compound & space group & case & expt. & functional & remark & result \\
\hline
β-trisilicon tetranitride & - & C(Si)–v(Si) complex & - & HSE06 & some electrons of C_Si–v_Si(-6) may be the host's own; C_Si–v_Si(-6) may not be converged; C_Si–v_Si can rearrange into a lower defect; C_Si(-4) can rearrange into a lower defect; some electrons of C_Si(-4) may be the host's own; C_Si(-4) may not be converged; v_Si(-4) may not be converged; v_Si can rearrange into a lower defect & pair binding energy (> 0 is attractive) for EF at the CBM -1.94 eV \\
orthorhombic dysprosium rhodium silicide Dy₂Rh₃Si₅ & No. 72 & - & - & r2SCAN & - & 5d-projected electron count per Dy site in the occupied bands 2.3; occupied Dy 5d band center relative to the Fermi level -2.98 eV; 4d-projected electron count per Rh site in the occupied bands 8.4; occupied Rh 4d band center relative to the Fermi level -3.50 eV; 3p-projected electron count per Si site in the occupied bands 2.7; occupied Si 3p band center relative to the Fermi level -4.03 eV \\
La₄₀O₆₀ glass & - & point defect Al(La) & - & HSE06 & this method missed its lab check; a learned potential made the glass; only 3 of 6 sites gave a value & σ of the vertical level E − EV over sites, q = +1 → 0 0.57 eV \\
I4/mmm SrGa4(101) on Ama2 Sr2SnS4(100) & - & - & - & r2SCAN+rVV10 with HSE06 band edges & this method failed a lab check: a barrier's change between two metals on one substrate & n-type barrier height 0.705 eV; p-type barrier height 2.88 eV \\
orthorhombic yttrium erbium carbide YErC₄ & No. 65 & on the lattice of LaYC4 & - & PBEsol+SOC & - & DOS within ~0.2 eV of EF 1.351 states/eV per atom; largest single-site spin moment (m_max) 2.288 μ_B; largest orbital moment magnitude on any atom 3.322 μ_B \\
monoclinic Ti₄Nb₂GaAlH₂ & No. 5 & spin-orbit: if heavy & - & r2SCAN with the coupling to phonons & - & Sommerfeld constant from r2SCAN with any spin-orbit coupling correction included 24.79 mJ/(mol K²) \\
monoclinic ordered Sb₂Se₁.₅Te₁.₅ & No. 8 & - & Sb2Se1.5Te1.5 (alloy): optical gap 0.09 eV (optical properties) & HSE06+D3(BJ) & - & calculated energy gap 0.4 eV \\
monoclinic MgCuIn₃ intermetallic & No. 14 & - & - & r2SCAN & - & ħω_p 6.16 eV; rms Fermi velocity ⟨v_F²⟩^(1/2) 9.69 ×10⁵ m/s; bulk resistivity × electron mean free path 13.5 ×10⁻¹⁶ Ω m²; lowest plasma frequency ωp 5.65 eV; maximum plasma frequency 6.79 eV; ρλ along the most favorable axis 11.6 ×10⁻¹⁶ Ω m² \\
Pb2Sb2O7 & Imma & - & - & PBEsol & - & calculated energy gap 1.7 eV \\
rhombohedral In₃Al₅P₆As₂ & No. 160 & - & - & PBEsol & - & bulk elastic modulus 75 GPa \\
ZrCu5Al7 & Imm2 & - & - & r2SCAN & - & ħω_p 4.14 eV; rms Fermi velocity ⟨v_F²⟩^(1/2) 6.40 ×10⁵ m/s; bulk resistivity × electron mean free path 19.7 ×10⁻¹⁶ Ω m²; lowest plasma frequency ωp 3.54 eV; maximum plasma frequency 4.96 eV; ρλ along the most favorable axis 13.8 ×10⁻¹⁶ Ω m² \\
orthorhombic YSi₃N₅ & No. 19 & hole carriers & - & r2SCAN + spin-orbit coupling & - & (S²σ/τ)_max at T = 300 K 10 ×10¹⁰ W/(m K² s); (S²σ/τ)_max at T = 900 K 13 ×10¹⁰ W/(m K² s) \\
hexagonal titanium nickel boride TiNiB₄ & No. 191 & - & - & r2SCAN & - & DOS at the Fermi level 0.051 per eV per atom \\
Sr2AlVO6 & Fm-3m & - & - & HLE16 & - & optical anisotropy Δn (ne − no) 0.000 \\
tetragonal copper gallium aluminum selenide CuGaAl₄Se₈ & No. 111 & (101) slab, outermost layer 2 Se, subsurface 2 Al & - & r2SCAN & - & occupied surface-state energy relative to the VBM 0.18 eV; scalar surface stress ½ Tr f (positive if tensile) 0.2 N/m \\
tetragonal Sr₂Pd₄Sn₃Bi intermetallic & No. 115 & - & - & r2SCAN & - & Sr 4d projected DOS at the Fermi level (states/eV per Sr atom) 0.41; Pd 4d projected DOS at the Fermi level (states/eV per Pd atom) 0.26; Sn 5s projected DOS at the Fermi level (states/eV per Sn atom) 0.062; Sn 5p projected DOS at the Fermi level (states/eV per Sn atom) 0.64; Bi 6s projected DOS at the Fermi level (states/eV per Bi atom) 0.070; Bi 6p projected DOS at the Fermi level (states/eV per Bi atom) 0.36 \\
orthorhombic lanthanum orthotellurate & No. 19 & hole carriers & - & r2SCAN + spin-orbit coupling & The holes are so heavy that they may hop rather than move in bands, which the calculation assumes & 600 K Seebeck coefficient when doped to 1e+18 carriers per cubic centimeter 802 μV K⁻¹; 600 K Seebeck coefficient when doped to 1e+19 carriers per cubic centimeter 604 μV K⁻¹; 600 K Seebeck coefficient when doped to 1e+20 carriers per cubic centimeter 405 μV K⁻¹; 600 K Seebeck coefficient when doped to 1e+21 carriers per cubic centimeter 204 μV K⁻¹ \\
orthorhombic nickel selenide Ni₂Se & No. 63 & - & - & r2SCAN+rVV10 & metallic, and in good metals electrons carry most of the heat & K/μ 1.51; longitudinal sound velocity 3.67 km/s; sound velocity vT (shear mode) 2.17 km/s; average speed of sound 2.41 km/s; Debye temperature (ΘD) 288 K; minimum lattice thermal conductivity 0.72 W m-1 K-1 \\
trigonal strontium bismuth selenide Sr₂Bi₂Se₅ & No. 164 & - & - & r2SCAN+rVV10 & - & me* (DOS) 0.33 m_e; effective density of states in the conduction band at 300 K 4.7e+18 cm⁻³; energy separation to the next conduction band 0.07 eV; effective hole mass 0.83 m_e; m*_DOS,h 0.90 m_e; valence-band effective DOS at 300 K 2.2e+19 cm⁻³ \\
rhombohedral Co₃Ga₂Al₂ intermetallic & No. 166 & - & - & r2SCAN & - & DOS at the Fermi level 0.46 per eV per atom \\
orthorhombic In₂Ga₂P₃As & No. 35 & - & - & MS1 & - & calculated Eg (direct) 0.955 eV \\
HoNiSb(100) [F4̄3m]/Cu₂ZnGeTe₄(001) [I4̄] heterojunction & - & - & - & r2SCAN+rVV10 with HSE06 band edges & 4f levels left out & barrier height for electrons going from Cu₂ZnGeTe₄ to HoNiSb 0.16 eV \\
trigonal rhodium zinc antimonide Rh₃Zn₂Sb & No. 164 & (112̄0) slab & - & r2SCAN & - & surface energy 1.2 J/m^2 \\
tetragonal lanthanum cobalt rhodium phosphide La₂CoRh₄P₃ & No. 115 & - & - & r2SCAN & - & calculated energy gap 0.0 eV \\